Calculated properties

| Compound | Space group | System | Theory | Transition level above valence band (-2/-3) [eV] | Transition level below conduction band (-2/-3) [eV] |
|---|---|---|---|---|---|
| rhombohedral AlLaO3 | - | lanthanum vacancy | r2SCAN with HSE06 band edges | 1.26 | 4.05 |
| BeCu2SiS4 | #121 | phosphorus atom occupying a silicon lattice site | HSE06 | 2.67 | 0.05 |